First-principles data

RbAl(SeO4)2 (#164) / DFT (r2SCAN) / enthalpy of formation: -1.44 eV per atom
ZrAg2Ga (#225) / DFT (PBEsol) / enthalpy of formation: -0.16 eV per atom
BaZnSi (#47) / DFT (r2SCAN) / enthalpy of formation: -0.43 eV per atom
CsSn4Bi3 (#123) / PET-MAD-S 1.6 (machine-learned potential) (remark: doubtful: it relaxed to a cell whose proportions differ from the given one's by over 8%) / enthalpy of formation: -0.03 eV per atom